Simulation summary

Q: What does MACE-MPA-0 (machine-learned potential) give for Cs (space group Im-3m)?
A: The unit cell volume (2 atoms) is 277.4 Å³ and the volume per atom is 138.7 Å³.

Q: What does r2SCAN+rVV10 give for AuBi (space group P6_3/mmc)?
A: The unit cell volume is 100.8 Å³, the number of formula units Z is 2 and the volume per atom is 25.21 Å³.

Q: What does optB88-vdW give for Ca2MgS3 (space group Immm)?
A: The cell volume is 253.6 Å³, the number of atoms in the cell is 12 and the volume per atom is 21.14 Å³.

Q: What does DFT-LDA give for β′-AgZn (space group Pm-3m)?
A: The unit cell volume (2 atoms) is 29.20 Å³.

Task: estimate the r2SCAN meta-GGA result for IrNiSb (space group P4/nmm).
Answer: volume of the unit cell (6 atoms) 92.72 Å³

Task: estimate the DFT-LDA result for Na2LiCoH6 (space group P-3m1).
Answer: unit cell volume 98.73 Å³ and number of formula units Z 1

Q: What does GGA-PBE give for HfZr3O8 (space group I-42m)?
A: The conventional cell volume is 550.5 Å³ and the number of formula units Z is 4.

Q: What does r2SCAN meta-GGA give for anatase-type ZrO2?
A: The unit-cell volume is 172.5 Å³ and the number of atoms in the cell is 12.

Task: estimate the MACE-MPA-0 (machine-learned potential) result for AlBP2 (space group P-4m2).
Answer: conventional cell volume 63.06 Å³ and number of atoms in the cell 4

Task: estimate the r2SCAN+rVV10 result for RbGaSe3 (space group C2/m).
Answer: cell volume 616.2 Å³ and number of atoms in the cell 20

Task: estimate the PET-OMAD-S (machine-learned potential) result for Zr5Rh4Cu (space group P4/mmm).
Answer: unit cell volume (10 atoms) 171.1 Å³

Task: estimate the r2SCAN meta-GGA result for Ba3WO6 (space group P21/c).
Answer: unit cell volume 339.2 Å³, number of atoms in the cell 20 and volume per atom 16.96 Å³

Task: estimate the DFT-LDA result for InGeS3 (space group C2/m).
Answer: cell volume V 428.8 Å³ and number of atoms in the cell 20

Task: estimate the GGA-PBEsol result for PdPt3Sc4O14 (space group R-3m).
Answer: cell volume (hexagonal axes) 708.2 Å³ and number of formula units Z 3

Q: What does PET-OMat-S+D3(BJ) (machine-learned potential) give for Sb2S3 (space group P-3m1)?
A: The unit-cell volume (Z = 1) is 120.6 Å³.

Q: What does GGA-PBEsol give for La3Rh2NiSn3 (space group P-62m)?
A: The cell volume is 196.9 Å³ and the number of atoms in the cell is 9.

Q: What does MS2 give for Na2Ti2As2O (space group I4/mmm)?
A: The unit-cell volume is 249.3 Å³, the number of formula units Z is 2 and the volume per atom is 17.81 Å³.

Q: What does PET-OMAD-S (machine-learned potential) give for BaPb3 (space group R-3m)?
A: The unit cell volume (hexagonal axes) is 1176 Å³, the number of atoms in the cell is 36 and the volume per atom is 32.66 Å³.

Q: What does r2SCAN+rVV10 give for Pd3Se4 (space group C2/m)?
A: The cell volume (14 atoms) is 270.9 Å³.

Task: estimate the HSE12s result for YPt3Ge (space group P4mm).
Answer: unit cell volume (5 atoms) 92.43 Å³ and volume per atom 18.49 Å³

Task: estimate the MACE-MPA-0 (machine-learned potential) result for PbSi4C2Ge3 (space group Imm2).
Answer: volume of the conventional unit cell (20 atoms) 363.8 Å³

Task: estimate the GGA-PBE result for rocksalt ZnO (space group Fm-3m).
Answer: cell volume V (8 atoms) 81.65 Å³

Q: What does DFT-LDA give for Mn3S2Se (space group Immm)?
A: The unit cell volume is 176.9 Å³, the number of formula units Z is 2 and the volume per atom is 14.74 Å³.

Task: estimate the r2SCAN meta-GGA result for gamma-YH3 (space group P-3c1).
Answer: unit cell volume (24 atoms) 229.4 Å³ and volume per atom 9.560 Å³

Task: estimate the r2SCAN+U result for NaLi2FeF6 (space group R3).
Answer: cell volume V (hexagonal axes, 30 atoms) 326.1 Å³

Task: estimate the LC-ωPBE result for Fr2ZnCdSb2 (space group Amm2).
Answer: unit-cell volume 460.0 Å³, number of atoms in the cell 12 and volume per atom 38.33 Å³

Q: What does EAM (force field) give for NiAl4 (space group R-3m) (remark: doubtful: it relaxed to a cell whose proportions differ from the given one's by over 8%)?
A: The cell volume V (hexagonal axes) is 234.3 Å³, the number of atoms in the cell is 15 and the volume per atom is 15.62 Å³.

Task: estimate the r2SCAN meta-GGA result for Zn2ThGe4O12 (space group C2/m).
Answer: unit cell volume 422.9 Å³ and number of atoms in the cell 38

Task: estimate the HSE06 hybrid DFT result for HgZn3S3Te (space group R3m).
Answer: unit cell volume (hexagonal axes, 24 atoms) 560.7 Å³

Q: What does PBE+D3(BJ) give for In4Se3S (space group P3m1)?
A: The cell volume is 228.3 Å³ and the number of formula units Z is 1.

Task: estimate the r2SCAN meta-GGA result for LaMn2Si2 (space group Imma).
Answer: volume of the unit cell (20 atoms) 375.6 Å³

Q: What does GGA-PBEsol give for Ag2InSbSe4 (space group Ama2)?
A: The unit-cell volume is 893.6 Å³ and the number of formula units Z is 4.